NaSb3F10 [No. 173] / r2SCAN / largest component of the Pockels tensor 3.70 pm/V / maximum electro-optic figure of merit n³r 13.1 pm/V / maximum electro-optic figure of merit n³r/ε (ε along the field) 2.69 pm/V
MgCdTe2 [No. 122] / r2SCAN and r2SCAN+rVV10 / largest component of the Pockels tensor 4.26 pm/V / maximum electro-optic figure of merit n³r 62.8 pm/V / maximum electro-optic figure of merit n³r/ε (ε along the field) 7.27 pm/V